CoTl$_2$Br$_4$ in P2$_1$/m / r²SCAN+U+rVV10 / elastic constant (C46) -2.0 GPa
In$_2$LaSb in P4/mmm / r²SCAN+rVV10 / interband ε2 (0.5 eV) 78 / interband ε2 (0.75 eV) 54 / interband ε2 (1 eV) 42 / interband ε2 (1.25 eV) 32 / interband ε2 (1.5 eV) 29 / interband ε2 (2 eV) 15
BaSn2Bi in Cm / r²SCAN+rVV10 / energy of formation -0.55 eV/atom
Cr$_3$FeMn$_2$O$_8$ in R-3m, 300 K / r²SCAN+U / cubic forces at classical thermal displacements percent of harmonic 15 / four phonon percent of heat carrying phonons scattering 5 / tunnelling percent of conductivity 1
P6/mmm SrAg5(0001) on P63/mmc Ta4AlC3(0001) / r²SCAN+rVV10 / work of separation 2.95 J/m² / shortest distance across 2.81 Å / contact potential -0.70 eV
MnCs$_3$H$_5$ in I4/mcm, neutral lithium at an interstitial site, supercell of 36 atoms / DFT-r2SCAN / net spin moment of the cell 19 μB / largest spin moment on one atom 3.653 μB
Sn$_2$Pt$_2$Sc in P2$_1$/m / DFT-r2SCAN / states at the Fermi level per eV per atom of its element (Sc 3d) 0.50 / states at the Fermi level per eV per atom of its element (Pt 5d) 0.16 / states at the Fermi level per eV per atom of its element (Sn 5s) 0.063 / states at the Fermi level per eV per atom of its element (Sn 5p) 0.32
MoW$_6$ in R-3 / DFT-r2SCAN / mean Bader basin volume (W) 16.1 Å³ / mean Bader basin volume (Mo) 14.8 Å³
Al$_5$Mn$_{24}$ in I-43m / DFT-r2SCAN / bulk modulus 74 GPa
Nb$_2$ScCN$_2$ in P-3m1, spin-orbit: if heavy / isotropic Eliashberg theory in r²SCAN / superconducting temperature by isotropic Eliashberg theory 10.9 K
ScGa3 on Si(111) / DFT-r2SCAN / interface energy 0.74 J/m²
As$_2$O$_3$ in P2$_1$ / r²SCAN+rVV10 / elastic constant (C46) 2.6 GPa
GaFeTa$_4$ in P4/mcc / r²SCAN + SOC / orbital moments (spins along c, Ta) 0.000 μB / orbital moments (spins along c, Fe) 0.101 μB / orbital moments (spins along a, Fe) 0.032 μB
Co$_4$Ti$_4$Ge$_7$ in I4/mmm / DFT-r2SCAN / mean interband ε2 from 800 to 2500 nm 38
TaCo in P4/nmm / PET-OMat-S (machine-learned potential) / volume 14.4 Å³/atom
GaPtGe (1 1 0) surface in F-43m, d$_{slab}$ = 6.3 Å / MACE-MPA-0 (machine-learned potential) / surface energy 0.81 J/m2
HfPtSi2 in Pmn21 / r²SCAN+rVV10 / density of states within about 0.2 eV of the Fermi level 0.256 states/eV per atom
tungsten disulfide monolayer/rhodium(100) interface / r²SCAN+rVV10 / unrelaxed work of separation 1.69 J/m² / spacing 2.21 Å / work function of the contact 5.20 eV / change of vacuum level on adding the sheet -0.458 eV
MoCuO$_4$ in P2/c / r²SCAN+U / Curie Weiss temperature -3.1 K
BaPdCuAl5 in Imm2 / DFT-r2SCAN (remark: metallic, and in good metals electrons carry most of the heat) / bulk over shear modulus 1.41 / longitudinal sound speed 5.57 km/s / transverse sound speed 3.36 km/s / mean sound speed 3.72 km/s / Debye temperature 413 K / minimum lattice thermal conductivity 0.95 W/(m K)
Be$_2$BO$_4$H in Pbca / DFT-r2SCAN / mean Bader charge (Be) 1.76 e / mean Bader charge (H) 0.60 e / mean Bader charge (B) 2.43 e / mean Bader charge (O) -1.64 e
MoLi$_3$O$_4$ in Pmmn / DFT-HSE06 / sizes of the largest moments within atomic spheres (Mo) 0.43 μB
BeCd$_4$SeTe$_4$ in R3m / PET-OMat-S (machine-learned potential) (remark: without LO-TO splitting) / top optical phonon 453 cm-1
stillwellite-type PbBPO$_5$, +2.4% biaxial strain parallel to (10-10), zero out-of-plane strain / B3PW91 / calculated smallest direct gap 6.174 eV / median energy of the optical transitions 11.96 eV